## MgRhSc2 (No. 123)
DFT (LDA) results
unit cell volume: 75.77 Å³
number of formula units Z: 1
volume per atom: 18.94 Å³

## YbVO4 (I41/amd)
optB88-vdW results
conventional cell volume (24 atoms): 316.1 Å³

## NaSbSe2 (No. 12)
DFT (LDA) results
conventional cell volume: 195.0 Å³
number of atoms in the cell: 8

## AlGa3N7Sc3 (No. 8)
DFT (r2SCAN) results
cell volume V (Z = 2): 286.7 Å³
volume per atom: 10.24 Å³

## HfK4Np3S8 (No. 166)
r²SCAN+rVV10 results
unit cell volume (hexagonal axes, Z = 3): 1227 Å³

## CsBr3 (Pnma)
DFT (r2SCAN) results
volume of the conventional unit cell (Z = 4): 646.0 Å³

## Hg4S3Te (No. 31)
DFT-PBEsol results
unit-cell volume: 438.7 Å³
number of formula units Z: 2
volume per atom: 27.42 Å³

## Ti2WZn (No. 225)
DFT (r2SCAN) results
volume of the conventional unit cell (16 atoms): 248.6 Å³